[r2SCAN] Ba2AuIn3Al4 (P-4m2): average Bader volume of Ba = 27.5 Å³, average Bader volume of Au = 32.6 Å³, average Bader volume of In = 31.7 Å³, average Bader volume of Al = 18.2 Å³
[r2SCAN] Mg5Ag3 (I4/mcm): average Bader volume of Mg = 7.4 Å³, average Bader volume of Ag = 39.2 Å³